Simulation summary

TeO$_2$ glass, $\mathrm{W_{Te}}$, averaged over sites by HSE (remark: this method failed its lab check; a learned potential made the glass; the carrier often lies away from the defect) -> transition level above valence band (+1/-1) 2.39 eV, transition level below conduction band (+1/-1) 1.54 eV, transition level above valence band (+2/-1) 2.52 eV, transition level below conduction band (+2/-1) 1.40 eV
h-BN, $\mathrm{H_{i}}$-$\mathrm{v_{B}}$ by r²SCAN -> transition level above valence band (0/-1) 1.14 eV, transition level above valence band (-1/-2) 3.22 eV
Ba$_3$SrZn$_2$W$_2$O$_{12}$ (space group R3m), $\mathrm{v_{W}}$, on the 3a site, fractional coordinates 0, 0, 0.87 by r2SCAN with HSE06 band edges -> transition level above valence band (-2/-6) 2.47 eV, transition level below conduction band (-2/-6) 2.02 eV
CuPt-ordered Ga$_2$AsP, $\mathrm{C_{As}}$ by HSE -> transition level above valence band (0/-1) 0.04 eV, transition level below conduction band (0/-1) 1.81 eV
barytocalcite BaCa(CO$_3$)$_2$, $\mathrm{La_{Ba}}$ by DD-RSH-CAM -> transition level above valence band (+1/-1) 6.90 eV, transition level below conduction band (+1/-1) 2.54 eV, transition level above valence band (-1/-2) 8.15 eV, transition level below conduction band (-1/-2) 1.29 eV, transition level above valence band (-2/-3) 8.37 eV, transition level below conduction band (-2/-3) 1.07 eV
defect chalcopyrite HgAl$_2$Se$_4$, $\mathrm{Se_{Hg}}$ by DD-RSH-CAM -> transition level above valence band (+2/+1) 0.42 eV, transition level below conduction band (+2/+1) 2.48 eV, transition level above valence band (+1/0) 0.95 eV, transition level below conduction band (+1/0) 1.95 eV, transition level above valence band (0/-2) 2.18 eV, transition level below conduction band (0/-2) 0.72 eV
alpha-FeP$_4$, $\mathrm{O_{P}}$, Wyckoff 4e, x = 0.35, y = 0.11, z = 0.15 by r2SCAN with HSE06 band edges -> transition level above valence band (+1/0) 1.10 eV, transition level below conduction band (+1/0) 0.94 eV, transition level above valence band (0/-1) 1.65 eV, transition level below conduction band (0/-1) 0.40 eV
GeSb$_2$Te$_4$ (space group R3m), $\mathrm{Ge_{Sb}}$, on the 3a site, fractional coordinates 0, 0, 0.57 by DD-RSH-CAM -> transition level above valence band (0/-1) 0.00 eV, transition level below conduction band (0/-1) 0.34 eV